DFT results

Q: What does r²SCAN give for K4CePa3O12 (Im-3m)?
A: The mean Bader basin volume (K) is 19.0 Å³, the mean Bader basin volume (Ce) is 15.7 Å³, the mean Bader basin volume (Pa) is 15.5 Å³ and the mean Bader basin volume (O) is 16.1 Å³.

Task: estimate the r2SCAN+rVV10 result for MoZn3In8Sn4Sb15Se (Cm).
Answer: energy of formation -0.07 eV per atom